Formula & Symmetry & Case & Functional & Remark & Result \\
\hline
Mg$_{3}$CdTe$_{4}$ & P-4m2, #115 & Cd antisite on the Te site, 2g position, fractional coordinates 0, 0.5, 0.63, growth environment where the defect forms most readily & r2SCAN+rVV10 with HSE06 band edges & - & formation energy with Fermi level at valence band top (charge +2) 0.00 eV; formation energy with Fermi level at valence band top (charge +1) 1.26 eV; formation energy with Fermi level at valence band top (charge 0) 2.64 eV; formation energy with Fermi level at valence band top (charge -1) 4.92 eV; formation energy with Fermi level at valence band top (charge -2) 7.69 eV; formation energy with Fermi level at valence band top (charge -3) 11.27 eV \\
kiddcreekite (Cu$_{6}$SnWS$_{8}$) & - & Sn antisite on the W site, growth conditions most conducive to defect formation & r2SCAN with HSE06 band edges & - & formation energy with Fermi level at valence band top (charge -2) 4.95 eV \\
cubic boron nitride & - & Li interstitial defect, growth conditions most conducive to defect formation & r2SCAN with HSE06 band edges & - & formation energy with Fermi level at valence band top (charge 0) 7.72 eV \\
Rb$_{2}$ZnH$_{4}$ & Pnma, #62 & native Zn interstitial, atomic chemical potentials pinned by the products of host decomposition & r2SCAN with HSE06 band edges & - & formation energy with Fermi level at valence band top (charge +2) -2.02 eV; formation energy with Fermi level at valence band top (charge +1) 0.34 eV; formation energy with Fermi level at valence band top (charge 0) 2.72 eV; formation energy with Fermi level at valence band top (charge -1) 7.38 eV; formation energy with Fermi level at valence band top (charge -2) 13.13 eV \\
sulvanite copper niobium sulfide & P-43m, #215 & native Cu interstitial, growth conditions most conducive to defect formation & r2SCAN with HSE06 band edges & - & formation energy with Fermi level at valence band top (charge +1) -0.51 eV; formation energy with Fermi level at valence band top (charge 0) 1.49 eV \\
wurtzite-stannite Cu$_{2}$HgSiS$_{4}$ & - & Dy replacing Hg, growth conditions most conducive to defect formation & r2SCAN with HSE06 band edges & further charges may be stable & formation energy with Fermi level at valence band top (charge +1) 0.41 eV; formation energy with Fermi level at valence band top (charge -1) 3.47 eV \\
RbNaS & P4/nmm & interstitial Na, in the growth that favours it most & r2SCAN+rVV10 with HSE06 band edges & - & formation energy with Fermi level at valence band top (charge +1) -1.53 eV; formation energy with Fermi level at valence band top (charge 0) 1.86 eV \\
AgGaTeSe & Cc & Ni on Ga's site, in the growth that favours it most & r2SCAN+rVV10 with HSE06 band edges & - & formation energy with Fermi level at valence band top (charge 0) 1.02 eV; formation energy with Fermi level at valence band top (charge -1) 1.50 eV; formation energy with Fermi level at valence band top (charge -2) 3.11 eV \\
skutterudite Ge$_{3}$Ir$_{2}$S$_{3}$ & - & P replacing S, 18f site at (0.05, 0.6, 0.1), most favorable growth conditions for the defect & r2SCAN with HSE06 band edges & - & formation energy with Fermi level at valence band top (charge 0) 0.55 eV; formation energy with Fermi level at valence band top (charge -1) 0.56 eV \\
hexagonal gallium telluride & P6$_{3}$/mmc, #194 & As replacing Te, growth conditions most conducive to defect formation & r2SCAN+rVV10 with HSE06 band edges & - & formation energy with Fermi level at valence band top (charge 0) 0.83 eV; formation energy with Fermi level at valence band top (charge -1) 0.87 eV \\
Zn$_{3}$P$_{2}$S$_{8}$ & P-4n2, #118 & native S interstitial, growth conditions most conducive to defect formation & r2SCAN with HSE06 band edges & further charges may be stable & formation energy with Fermi level at valence band top (charge +2) 0.12 eV; formation energy with Fermi level at valence band top (charge +1) 0.69 eV; formation energy with Fermi level at valence band top (charge 0) 1.23 eV; formation energy with Fermi level at valence band top (charge -2) 6.61 eV \\
AgCuHgSiSe$_{4}$ & I-4, #82 & Mg replacing Cu, growth conditions most conducive to defect formation & r2SCAN with HSE06 band edges & further charges may be stable & formation energy with Fermi level at valence band top (charge +1) -0.28 eV; formation energy with Fermi level at valence band top (charge 0) 0.56 eV \\
MgIn2SnAs4 & I-42m & Al on Mg's site, in the growth that favours it most & r2SCAN+rVV10 with HSE06 band edges & - & formation energy with Fermi level at valence band top (charge +1) -0.48 eV; formation energy with Fermi level at valence band top (charge 0) 0.42 eV \\
Ba$_{3}$SrO$_{4}$ & Cmmm, #65 & native Sr interstitial, growth conditions most conducive to defect formation & r2SCAN with HSE06 band edges & further charges may be stable & formation energy with Fermi level at valence band top (charge 0) 4.51 eV \\
Mg3Te2Se & Cc & Te on Se's site, in the growth that favours it most & r2SCAN+rVV10 with HSE06 band edges & - & formation energy with Fermi level at valence band top (charge +1) -0.13 eV; formation energy with Fermi level at valence band top (charge 0) 0.01 eV \\
WMoS4 & Amm2 & W vacancy, in the growth that favours it most & r2SCAN+rVV10 with HSE06 band edges & further charges may be stable & formation energy with Fermi level at valence band top (charge +2) 5.22 eV; formation energy with Fermi level at valence band top (charge +1) 4.45 eV; formation energy with Fermi level at valence band top (charge 0) 4.26 eV; formation energy with Fermi level at valence band top (charge -1) 4.66 eV; formation energy with Fermi level at valence band top (charge -2) 5.45 eV; formation energy with Fermi level at valence band top (charge -3) 6.76 eV \\